Simulation summary

Pb2ZnF6 [Imm2]
functional: HSE06 hybrid DFT
unit-cell volume: 266.2 Å³
number of formula units Z: 2
volume per atom: 14.79 Å³

delafossite SmCuO2
functional: HSE06 hybrid DFT
volume of the unit cell (hexagonal axes): 198.4 Å³
number of formula units Z: 3

C16H15N3O6 [P1]
functional: r²SCAN+rVV10
unit-cell volume (Z = 1): 344.0 Å³

ZnAl [Fd-3m]
functional: DFT (PBEsol)
remark: doubtful
volume of the unit cell: 254.7 Å³
number of atoms in the cell: 16
volume per atom: 15.92 Å³

TiNb2Ga [P42/mmc]
functional: MACE-MPA-0 (machine-learned potential)
volume of the unit cell: 136.6 Å³
number of atoms in the cell: 8
volume per atom: 17.08 Å³

LaCuGe [P-6m2]
functional: r²SCAN+SOC
volume of the unit cell: 66.11 Å³
number of formula units Z: 1

CaAl2SnO6 [R32]
functional: r2SCAN meta-GGA
unit cell volume (hexagonal axes): 299.5 Å³
number of formula units Z: 3

ordered Sc0.25In0.25Al0.5N [P4mm]
functional: MS2
unit cell volume: 82.55 Å³
number of atoms in the cell: 8

Co3Mn2Cr3O16 [Cm]
functional: r²SCAN+U
conventional cell volume: 480.5 Å³
number of formula units Z: 2

Nb2TaMo2 [I4/mmm]
functional: LAK
volume of the unit cell: 177.8 Å³
number of atoms in the cell: 10

Al4Sb3As [Amm2]
functional: PBE+D3
unit-cell volume: 449.3 Å³
number of formula units Z: 2
volume per atom: 28.08 Å³

GdAgGe [P-62m]
functional: r2SCAN meta-GGA
cell volume (Z = 3): 189.9 Å³